r2SCAN gives C2 Hf1 Zr1 (R3m, #160) a cell volume V (hexagonal axes) of 388.1 Å³ and a number of formula units Z of 6.